Simulation summary

With HISS, we obtain for Sc2V2O7 [C2/m] a net magnetic moment of 2.00 μB/formula unit.

Calculations on Rb2CaSnO4 [I-4, #82] with r2SCAN+rVV10 yield a net magnetic moment of 0.00 μB/formula unit.

Calculations on TaS2 (tantalum disulphide) [P63/mmc, #194] with LDA yield a net magnetic moment of 0.00 μB/formula unit.

Calculations on L12 Mn3Ge with SCAN+rVV10 (remark: other calculations of this phase find no net moment) yield a net magnetic moment of 8.76 μB/formula unit.